Calculations on electrons as charge carriers in SnGe₂F₈ in C2/m, No. 12 with r²SCAN+SOC yield an absolute Seebeck coefficient S(T = 900 K) at doping level N = 1e+18 cm⁻³ of -743 μV/K, an absolute Seebeck coefficient S(T = 900 K) at doping level N = 1e+19 cm⁻³ of -544 μV/K, an absolute Seebeck coefficient S(T = 900 K) at doping level N = 1e+20 cm⁻³ of -346 μV/K and an absolute Seebeck coefficient S(T = 900 K) at doping level N = 1e+21 cm⁻³ of -151 μV/K.